Crystal & Space group & Theory & Remark & Result \\
\hline
Ni4AgCuSn2 & R-3m & PBEsol & - & unit-cell volume (hexagonal axes, 24 atoms) 323.3 Å³; volume per atom 13.47 Å³ \\
Cd4SeS3 & P-43m & r2SCAN & - & unit cell volume 209.3 Å³; number of atoms in the cell 8 \\
RbAgLa2Se4 & R3m & r2SCAN+rVV10 & - & unit-cell volume (hexagonal axes) 743.8 Å³; number of formula units Z 3; volume per atom 30.99 Å³ \\
Mg2BeCd3Te6 & P3m1 & PBEsol & - & cell volume V 382.6 Å³; number of atoms in the cell 12 \\
Cu2SO & Fmmm & LDA & - & conventional cell volume 430.7 Å³; number of atoms in the cell 32 \\
K2FeSe2O6 & R-3m & PBE+U & - & unit cell volume (hexagonal axes) 525.7 Å³; number of formula units Z 3 \\
Co3Ge & I4/mmm & N12 & - & volume of the conventional unit cell (8 atoms) 86.43 Å³ \\
CeRuSi & P4/nmm & r2SCAN & - & volume of the conventional unit cell 122.4 Å³; number of atoms in the cell 6 \\
Mo2CuC & P6_3/mmc & PBEsol & - & cell volume (8 atoms) 100.7 Å³; volume per atom 12.59 Å³ \\
SbClBr2 & P1 & PET-MAD-S 1.6+D3(BJ) (machine-learned potential) & - & conventional cell volume 272.8 Å³; number of atoms in the cell 8 \\
MnRu3Co2 & Amm2 & SevenNet-l3i5 (machine-learned potential) & - & unit cell volume (Z = 2) 152.5 Å³ \\
YHfSb & P4/nmm & r2SCAN+rVV10 & - & cell volume (6 atoms) 148.4 Å³ \\
Li4NH & I4_1/a & PET-MAD-S 1.6 (machine-learned potential) & - & cell volume V (24 atoms) 230.4 Å³ \\
Li2Ti6O13 & C2/m & r2SCAN & - & cell volume 520.4 Å³; number of formula units Z 2; volume per atom 12.39 Å³ \\
Sc2BSi2 & I4/mmm & PET-OMAD-S (machine-learned potential) & - & volume of the unit cell 170.4 Å³; number of atoms in the cell 10 \\
Ru3AlSi2 & P4/mmm & r2SCAN & - & cell volume V 75.54 Å³; number of formula units Z 1; volume per atom 12.59 Å³ \\
MoCo2Ir & Cmcm & r2SCAN & - & volume of the unit cell (Z = 4) 201.6 Å³; volume per atom 12.60 Å³ \\
Pt5Pd3 & R-3m & PET-MAD-S 1.6 (machine-learned potential) & - & conventional cell volume (hexagonal axes) 364.7 Å³; number of atoms in the cell 24; volume per atom 15.20 Å³ \\
LaBiO2Se & Amm2 & r2SCAN & - & unit cell volume 402.4 Å³; number of atoms in the cell 20 \\
Ni15Ti4O24 & P-3m1 & r2SCAN+U & - & cell volume 433.9 Å³; number of formula units Z 1 \\
CaTl3 & Pm-3m & PBE & - & cell volume 117.3 Å³; number of formula units Z 1 \\
TaCl4 & C2/m & LDA & - & unit-cell volume 451.0 Å³; number of atoms in the cell 20 \\
Cs3LiU2Se6 & C2/m & r2SCAN+rVV10 & - & unit cell volume 772.8 Å³; number of atoms in the cell 24 \\
MgS & P4/nmm & rev-vdW-DF2 & - & volume of the unit cell 81.11 Å³; number of atoms in the cell 4 \\
WNbC2 & Pmm2 & PBEsol & - & cell volume V 43.15 Å³; number of formula units Z 1 \\
Ti3Si4Ge2 & C2 & r2SCAN & - & conventional cell volume (18 atoms) 262.8 Å³ \\
TaTiRe2 & P2/m & PBEsol & - & volume of the conventional unit cell (4 atoms) 61.69 Å³; volume per atom 15.42 Å³ \\
ScS & P6_3/mmc & PBEsol & - & conventional cell volume 68.92 Å³; number of formula units Z 2 \\
Mn2HfWO8 & Cmmm & HSE06 & not the ground state & unit cell volume 276.6 Å³; number of atoms in the cell 24 \\
Ba2CdO3 & Immm & PBEsol & - & cell volume V 216.5 Å³; number of atoms in the cell 12 \\
CuIr3 & Cmmm & r2SCAN+SOC & - & cell volume V (Z = 2) 110.2 Å³ \\
LaNi2Si2 & I4/mmm & PET-OMat-S (machine-learned potential) & - & unit cell volume 163.4 Å³; number of formula units Z 2 \\